r²SCAN gives BaLa2Ta2N6 in I4/mmm a DOS(EF) of 0.037 per eV per atom.

r²SCAN predicts that La3Mg2Pd4 in C2/m has a DOS(EF) of 0.63 per eV per atom.

r²SCAN predicts that ZrRh5Si in P4/mmm has a DOS(EF) of 0.64 per eV per atom.

r²SCAN predicts that Ag7Se in Fm-3m has a DOS(EF) of 0.22 per eV per atom.

r²SCAN gives fcc Pd a DOS(EF) of 1.38 per eV per atom.

r²SCAN predicts that SrAgAuGa2 in Imm2 has a DOS(EF) of 0.33 per eV per atom.

r²SCAN gives Hf4Mo2Ga3C3 in C2/c a DOS(EF) of 0.27 per eV per atom.

r²SCAN gives Hf2Co in Fd-3m a DOS(EF) of 0.80 per eV per atom.